Simulation summary

At the r²SCAN+rVV10 level, Eu4Bi3 (No. 220) shows a hull distance of 0.0 meV atom⁻¹, an E_coh of 3.60 eV per atom, a N(EF) of 1.36 per eV per atom, an unrenormalised electronic heat capacity coefficient of 22.40 mJ/(mol K²), a D_calc of 8.69 g/cm³ and a formation enthalpy with spin-orbit coupling of -1.137 eV per atom. At the r²SCAN+rVV10 level, Cs2CuCl4 (No. 62) shows an isochoric molar heat capacity at 50 K of 93.1 J/(mol K), an isochoric molar heat capacity at 100 K of 133.7 J/(mol K), an isochoric molar heat capacity at 200 K of 160.3 J/(mol K), an isochoric molar heat capacity at 298 K of 167.3 J/(mol K), an isochoric molar heat capacity at 600 K of 172.9 J/(mol K) and an isochoric molar heat capacity at 1000 K of 173.6 J/(mol K). At the PBEsol+DMFT level, VMnGa2 (No. 216) (in the VMnAl2 lattice) shows a coefficient of the T-linear term in the electronic heat capacity of 0.900 mJ/(mol K²). At the r2SCAN level, LaRhIrAs2 (No. 129) shows a hull distance of 0.0 meV atom⁻¹, an E_coh of 5.45 eV per atom, a N(EF) of 0.54 per eV per atom, an unrenormalised electronic heat capacity coefficient of 6.35 mJ/(mol K²), a D_calc of 10.33 g/cm³ and a formation enthalpy with spin-orbit coupling of -0.996 eV per atom.